{"compound": "cubic perovskite URbO3", "method": "PBEsol", "volume of the conventional unit cell [Å³]": 80.10, "number of atoms in the cell": 5}
{"compound": "In3Ir", "space_group": "Pnma", "method": "r²SCAN+D3(BJ)-ATM", "unit cell volume [Å³]": 330.9, "number of formula units Z": 4}
{"compound": "WNbSSe3", "space_group": "P3m1", "method": "r²SCAN+D3(BJ)", "volume of the conventional unit cell [Å³]": 123.4, "number of atoms in the cell": 6}
{"compound": "kravtsovite (Ag2PdS)", "method": "r²SCAN", "cell volume [Å³]": 277.9, "number of atoms in the cell": 16}
{"compound": "zincblende zinc(II) sulfide", "method": "r²SCAN", "volume of the conventional unit cell [Å³]": 156.3, "number of atoms in the cell": 8}
{"compound": "VRhSb", "space_group": "F-43m", "method": "r²SCAN", "volume of the conventional unit cell [Å³]": 221.0, "number of atoms in the cell": 12}
{"compound": "PtMg2", "space_group": "I4/mcm", "method": "r²SCAN", "unit-cell volume [Å³]": 225.0, "number of formula units Z": 4}
{"compound": "PtRbCsI6", "space_group": "F-43m", "method": "LDA", "cell volume V [Å³]": 1306, "number of formula units Z": 4, "volume per atom [Å³]": 36.27}
{"compound": "Cu3TaZr2", "space_group": "P4/mmm", "method": "r²SCAN", "unit cell volume (6 atoms) [Å³]": 98.37, "volume per atom [Å³]": 16.40}
{"compound": "CdPbSn2S4", "space_group": "Cmmm", "method": "r²SCAN", "cell volume (16 atoms) [Å³]": 382.4}
{"compound": "UTl3Cl6", "space_group": "P2_1/c", "method": "r²SCAN+U", "cell volume (Z = 2) [Å³]": 668.2}
{"compound": "ZrNF (zirconium nitride fluoride)", "space_group": "R-3m", "method": "r²SCAN", "volume of the conventional unit cell (hexagonal axes, 18 atoms) [Å³]": 244.4, "volume per atom [Å³]": 13.58}
{"compound": "CaBa2O3", "space_group": "Immm", "method": "SCAN+rVV10", "volume of the conventional unit cell [Å³]": 221.6, "number of formula units Z": 2, "volume per atom [Å³]": 18.47}
{"compound": "ordered InAs0.75Sb0.25", "space_group": "Pmm2", "method": "PBEsol", "volume of the unit cell (8 atoms) [Å³]": 237.9, "volume per atom [Å³]": 29.74}
{"compound": "LiAg4Au4", "space_group": "I4/mmm", "method": "r²SCAN", "unit-cell volume (Z = 2) [Å³]": 305.6, "volume per atom [Å³]": 16.98}
{"compound": "Au4B4TeSSe6", "space_group": "P1", "method": "BEEF-vdW", "conventional cell volume [Å³]": 319.9, "number of formula units Z": 1}
{"compound": "La2AsTe", "space_group": "P4/mmm", "method": "r²SCAN+rVV10", "conventional cell volume [Å³]": 126.4, "number of formula units Z": 1}
{"compound": "ZnNiPtLa", "space_group": "R3m", "method": "r²SCAN", "unit cell volume (hexagonal axes, Z = 3) [Å³]": 234.7}
{"compound": "Y4Sb3Te", "space_group": "Cmmm", "method": "PBEsol", "conventional cell volume (Z = 2) [Å³]": 456.6}
{"compound": "NiNb2Si2", "space_group": "Immm", "method": "MACE-MPA-0 (machine-learned potential)", "unit-cell volume [Å³]": 142.0, "number of atoms in the cell": 10, "volume per atom [Å³]": 14.20}
{"compound": "BiCdRbF6", "space_group": "P312", "method": "SevenNet-0 (machine-learned potential)", "cell volume (9 atoms) [Å³]": 196.6, "volume per atom [Å³]": 21.85}
{"compound": "Mg4SnGeO8", "space_group": "F-43m", "method": "TM", "unit cell volume [Å³]": 598.9, "number of formula units Z": 4}
{"compound": "AlGa2BSb4", "space_group": "P-42m", "method": "PET-OMAD-S (machine-learned potential)", "unit-cell volume (Z = 1) [Å³]": 205.3, "volume per atom [Å³]": 25.67}
{"compound": "Ti3Hf2N5", "space_group": "R-3m", "method": "MACE-MPA-0 (machine-learned potential)", "unit cell volume (hexagonal axes) [Å³]": 314.1, "number of formula units Z": 3}